First-principles data

r2SCAN+rVV10 run on orthorhombic As2 Ba1 Cd1 Rb2 (Pmc2₁) finished: E(VB) − E(VB−1) = 0.04 eV